{"compound": "LiBeTiF7", "space_group": "P213", "method": "r2SCAN+U", "unit cell volume (40 atoms) [Å³]": 576.0}
{"compound": "GeSb₂Se₂Te₂", "space_group": "R3̄m", "method": "DFT (r2SCAN)", "cell volume V (hexagonal axes) [Å³]": 572.9, "number of atoms in the cell": 21, "volume per atom [Å³]": 27.28}